First-principles data

crystal	space group	system	theory	remark	net moment [μB per atom]
Fe5Al2Si	I4/mmm	-	r²SCAN	-	0.00
SnIn2MgAs4	I-42m	-	HSEsol	-	0.00
PdCoMgO3	P3m1	-	r²SCAN+U	the magnetic order is undecided	0.00
SnCuNa2Se4	I-4	-	r²SCAN+rVV10	-	0.12
VHfAg2O5	Pbcn	-	r²SCAN+U	-	0.00
BaY2Se3	P-3m1	-	r²SCAN	-	0.00
CuIr2Co2Fe3	P4mm	superlattice period 1 + 1	GGA-PBEsol	-	1.59
VTe3	Cmcm	-	r²SCAN+rVV10	-	0.00
Am6CrSi2S14	P3	-	r²SCAN	-	1.48
chalcopyrite SnBeAs2	-	-	r²SCANh	-	0.00
Zn8PdZr3	R3m	-	r²SCAN	-	0.14
Zr4Hf3SiO16	P-42m	-	HSE06	-	0.00
PdCuO3	Cmc21	-	r²SCAN	-	0.20
scheelite-type CrTbO4	-	-	r²SCAN+U	4f moments left out; the magnetic order is undecided	0.00
MnMgSe2	P-4m2	(001) plane strained biaxially by +2%	LDA	-	1.25
Nb2Ta9CrS6	Pma2	-	vdW-DF3-opt2	-	0.00
Fe2Cl13	P-1	-	r²SCAN+U+rVV10	-	0.00
Ni6SrGe4	P-6m2	-	r²SCAN	-	0.00
PaCs2Se3	Cmcm	-	r²SCAN+rVV10	-	0.17
Cr3S4	P63/m	-	r²SCAN	-	0.00
Mn3LiS4F2	P-3m1	uniaxial strain ∥ [11-20]: +1%	r²SCAN	-	1.20
NiZn5As4	P-42m	-	r²SCAN	-	0.00
Pd8FeV2	C2/m	-	r²SCAN	-	0.01
AuMnF6	R-3	-	LDA	-	0.25